Simulation summary

monoclinic Au₂AsPO₈ [C2] was studied in DFT (PBE), where its unit-cell volume (Z = 2) equals 383.9 Å³.
Within r2SCAN+U, gamma-MnO(OH) [P21/c] is found to have a unit-cell volume (Z = 4) of 134.1 Å³.
monoclinic NaZnGa₈ [C2/m] was studied in PET-MAD-S 1.6 (machine-learned potential), where its unit-cell volume (Z = 2) equals 389.2 Å³ and its volume per atom equals 19.46 Å³.
ReMn2Ga [Fm-3m] was studied in OFR2, where its unit-cell volume (16 atoms) equals 193.7 Å³.
Within DFT (r2SCAN), orthorhombic Pd₂CrSe₂ [Ibam] is found to have a unit-cell volume of 340.8 Å³ and a number of formula units Z of 4.
Within DFT (r2SCAN), cubic Ir₇Sb [Fm3̄m] is found to have a unit-cell volume of 477.1 Å³ and a number of atoms in the cell of 32.
Within PET-OMat-S (machine-learned potential), trigonal CaMg₂Bi₂ [P3̄m1] is found to have a unit-cell volume (Z = 1) of 154.3 Å³.
TcSi [P213] was studied in DFT (r2SCAN), where its unit-cell volume (Z = 4) equals 106.8 Å³.
Within r2SCAN+rVV10, triclinic Tm₄LuOsTe₄ [P1̄] is found to have a unit-cell volume (Z = 2) of 552.4 Å³.
Within hybrid DFT (HSE06), monoclinic Sc₇HfV₇O₂₉(CO₃) [Cm] is found to have a unit-cell volume of 1110 Å³ and a number of formula units Z of 2.
cubic Ac₂UNpN₆ [Fm3̄m] was studied in DFT (r2SCAN), where its unit-cell volume equals 631.2 Å³ and its number of atoms in the cell equals 40.
Within DFT (PBEsol), rhombohedral NaLaScNbO₆ [R3] is found to have a unit-cell volume (hexagonal axes, 30 atoms) of 401.2 Å³.